Computed values

MS-PBEl gives intermetallic Sr₂CoPd₃Al₄ (P-4m2) a density of states within about 0.2 eV of the Fermi level of 0.552 states/eV per atom, a spin polarisation near the Fermi level of -3.46 % and a largest spin moment on one atom of 1.167 μB.